PBE+D3(BJ) run on SbB3N4 (Imm2) finished: unit cell volume (16 atoms) = 208.9 Å³
r²SCAN+D3(BJ) run on Sr2SBr2 (No. 12) finished: unit-cell volume = 325.5 Å³, number of formula units Z = 2, volume per atom = 32.55 Å³
r²SCAN run on BeTiN2 (beryllium titanium nitride) (No. 33) finished: unit cell volume (16 atoms) = 154.7 Å³
r²SCAN run on LiBa3SbO6 (No. 167) finished: unit cell volume (hexagonal axes, 66 atoms) = 1063 Å³
r²SCAN run on YPo (P63/mmc) finished: volume of the unit cell = 127.9 Å³, number of formula units Z = 2, volume per atom = 31.96 Å³
AM05+SOC run on CsSrIrH6 (cesium strontium iridium hydride) (No. 216) finished: conventional cell volume = 541.2 Å³, number of formula units Z = 4, volume per atom = 15.03 Å³
GGA-PBEsol run on intermetallic Cu2NiSn (No. 59) finished: volume of the conventional unit cell = 106.1 Å³, number of atoms in the cell = 8
r²SCAN run on intermetallic CaCd2Zn (No. 63) finished: unit cell volume = 359.0 Å³, number of atoms in the cell = 16